Simulation summary

crystal  symmetry  functional  result
monoclinic BaLaNbO5  P21/c  DFT-r2SCAN  conventional cell volume 459.2 Å³; number of formula units Z 4
monoclinic AgAuSe  C2/m  DFT-r2SCAN  conventional cell volume 276.5 Å³; number of formula units Z 4; volume per atom 23.04 Å³
tetragonal ScTe  P4/nmm  DFT-PBEsol  conventional cell volume 96.67 Å³; number of formula units Z 2; volume per atom 24.17 Å³
trigonal SrMgS2O8  P-3m1  MACE-MPA-0 (machine-learned potential)  conventional cell volume (Z = 1) 165.3 Å³
monoclinic Y2IrSi2  C2/m  DFT-r2SCAN  conventional cell volume (Z = 4) 391.6 Å³
trigonal BeTe  P-3m1  HSE06+D3  conventional cell volume (Z = 2) 93.54 Å³
monoclinic Ti4CoNiAl5  Pm  DFT-HSE06  conventional cell volume 166.9 Å³; number of atoms in the cell 11
Cu2MnAl Heusler alloy  Fm-3m  DFT-r2SCAN  conventional cell volume (Z = 4) 206.1 Å³
monoclinic Pt8ZnAl2  C2/m  DFT-r2SCAN  conventional cell volume (Z = 2) 326.7 Å³
HfW2MoN4  P-3m1  DFT-r2SCAN  conventional cell volume 83.57 Å³; number of formula units Z 1
monoclinic Ca2GaSnN3  P21/c  DFT-r2SCAN  conventional cell volume 414.4 Å³; number of atoms in the cell 28
OsS2  Pnnm  DFT-PBEsol  conventional cell volume 91.35 Å³; number of formula units Z 2; volume per atom 15.22 Å³
1T-HfSe2  -  vdW-DF2  conventional cell volume 84.82 Å³; number of atoms in the cell 3; volume per atom 28.27 Å³
monoclinic Al2GaPO7  Cm  r2SCAN+D4  conventional cell volume (22 atoms) 227.7 Å³; volume per atom 10.35 Å³
monoclinic CsHg5Cl11  C2/m  r2SCAN+rVV10  conventional cell volume (34 atoms) 941.8 Å³; volume per atom 27.70 Å³
monoclinic Pr2NiCoO6  P21/c  r2SCAN+U  conventional cell volume (20 atoms) 226.8 Å³